Calculated properties

Within DFT-LDA, LaTa3O9 (Pnma) (remark: doubtful: it includes the strain energy of another functional's geometry) is found to have a heat of formation of -3.44 eV per atom.
Within r²SCAN, HgSb$_{2}$ (No. 164) is found to have an a-axis length of 4.265 Å, a cell length c of 5.668 Å, a crystal density of 8.261 g/cm3, a mean nearest-neighbour distance of 3.026 Å and an average nearest-neighbor distance around Sb (CN = 6) of 3.067 Å.
Within r²SCAN, Sr$_{2}$MgSbO$_{6}$ (No. 148) is found to have a Curie point temperature of 125 K, a magnetic transition temperature from mean-field theory (MFT) of 177 K, a Weiss temperature of 177 K and a spin-wave bandwidth of 782 meV.
TlScVCl$_{6}$ (No. 163) was studied in r2SCAN+SOC, where its orbital moment per V atom (M ∥ c) equals -0.026 μB and its orbital magnetic moment of vanadium with spins along [1 −1 0] equals -0.026 μB.
Mn$_{2}$WAl (No. 123) was studied in r²SCAN, where its absolute value of eQV_zz/h at the aluminum nucleus equals 4.37 MHz and its maximum aluminum nuclear quadrupole resonance (NQR) frequency equals 1.31 MHz.
Within HSE, SrMg$_{2}$Cu (No. 160) (at the lattice parameters of SrMg$_{2}$Pt) is found to have a theoretical electronic band gap of 0.00 eV.
Within r²SCAN, Cr3Ni7 (C2/m) is found to have a plasma energy of 2.22 eV, a Fermi-surface rms average of v$_{F}$ of 1.36 ×10⁵ m/s, a resistivity–mean free path product (ρλ) of 15.8 ×10⁻¹⁶ Ω m², a plasma frequency along the direction where it is lowest of 1.58 eV, a maximum plasma energy ħω_p of 3.00 eV and a resistivity–mean free path product along the best axis of 10.0 ×10⁻¹⁶ Ω m².
Within r2SCAN+rVV10 with HSE06 band edges, F vacancy in NbOF3 (Cmcm) (site 8g at 0.22 0.29 0.25, in the growth that favours it most) (remark: further charges may be stable) is found to have a formation energy in the +1 charge state with the Fermi level at the valence band maximum of -3.47 eV.
Within r²SCAN, PX-phase PbTiO$_{3}$ is found to have an α$_{e}$ of 3.10, a polaron binding energy for electrons of 171 meV, an electron polaron effective mass of 2.4 m₀, a Frohlich coupling strength for holes of 3.03, a stabilisation energy of the hole polaron of 168 meV and a hole polaron effective mass of 2.2 m₀.
Mn$_{2}$Pt$_{3}$Cu (No. 47) was studied in r²SCAN, where its mean Bader charge on manganese atoms equals 0.99 e, its mean Bader charge on platinum atoms equals -0.77 e and its mean Bader charge on copper atoms equals 0.32 e.
Within r2SCANh, CdGaAlSiAs$_{4}$ (No. 82) is found to have a volume per atom of 23.2 Å^3/atom.
La$_{2}$Ni$_{4}$SnGe$_{3}$ (No. 115) was studied in r²SCAN, where its interband part of Im ε(ω) at a photon energy of 0.5 eV equals 59, its interband part of Im ε(ω) at a photon energy of 0.75 eV equals 37, its interband part of Im ε(ω) at a photon energy of 1 eV equals 26, its interband part of Im ε(ω) at a photon energy of 1.25 eV equals 18, its interband part of Im ε(ω) at a photon energy of 1.5 eV equals 15 and its interband part of Im ε(ω) at a photon energy of 2 eV equals 14.